1. monoclinic Li$_4$MnPtO$_6$ (C2): HSE06 sizes of the largest moments within atomic spheres (Mn) 2.68 μB
2. trigonal TlPuVCl$_6$ (P-31c): HSE06 sizes of the largest moments within atomic spheres (Pu) 4.72 μB, sizes of the largest moments within atomic spheres (V) 2.50 μB